Simulation summary

compound	symmetry	system	method	lowest zone-center optical phonon frequency (negative if imaginary) [1/cm]
Pb2GeTe2F2	No. 115	-	BLYP	-27.52
C5H10N2O6	No. 4	4 GPa	r2SCAN+D3(BJ)	74.20
V2W3O12	No. 60	-	PBEsol	48.79
RbBaSb	No. 216	-	PET-OMAD-S (machine-learned potential)	78.41